First-principles data

According to MACE-MPA-0 (machine-learned potential), Ti5WRu4 (P4/mmm) has a conventional cell volume of 148.5 Å³ and a number of formula units Z of 1.
According to r2SCAN+D3(BJ), C6H8FNO2 (P41) (remark: doubtful: the cell isn't fully relaxed) has a conventional cell volume of 584.4 Å³, a number of atoms in the cell of 72 and a volume per atom of 8.117 Å³.
According to r2SCAN+D4, KTP-type thallium titanyl phosphate has a cell volume (Z = 8) of 897.9 Å³.
At the r²SCAN level, Cu2Ni5 (C2/m) shows a volume of the conventional unit cell of 150.6 Å³ and a number of formula units Z of 2.
At the r²SCAN level, Zn4CoMn (Immm) shows a conventional cell volume of 159.1 Å³, a number of formula units Z of 2 and a volume per atom of 13.26 Å³.
At the r2SCAN+rVV10 level, Tl3NaTe2 (C2/m) shows a cell volume V of 868.1 Å³ and a number of formula units Z of 4.
According to DFT-LDA, Heusler SnTiRu2 (Fm-3m) has a cell volume of 234.9 Å³ and a number of atoms in the cell of 16.
At the DFT-LDA level, Cu3Au-type PtCu3 shows a unit cell volume (4 atoms) of 47.68 Å³.
At the PET-OMat-S+D3(BJ) (machine-learned potential) level, HgMgSe2 (Pm) shows a unit cell volume of 331.0 Å³ and a number of formula units Z of 3.
According to r²SCAN, Ru2TiCrSrBa2KO12 (R3m) has a volume of the unit cell (hexagonal axes, 60 atoms) of 775.8 Å³.
At the r2SCAN+U level, UTlNaCl6 (P-31c) shows a unit cell volume (18 atoms) of 592.7 Å³.
At the SevenNet-l3i5 (machine-learned potential) level, AlLi3 (I4/mmm) shows a unit cell volume (Z = 2) of 134.0 Å³.
According to r2SCAN+U, Cu2FeRh3O7 (P-1) has a volume of the conventional unit cell of 305.2 Å³, a number of formula units Z of 2 and a volume per atom of 11.74 Å³.
At the rev-vdW-DF2 level, GePbO2 (P4mm) shows a cell volume V (4 atoms) of 66.03 Å³.
According to GGA-PBEsol, NbS (P-6m2) has a unit cell volume (Z = 1) of 30.33 Å³.
According to GGA-PBEsol, Ag4Sc5Si (P4/mmm) has a unit cell volume of 189.6 Å³ and a number of formula units Z of 1.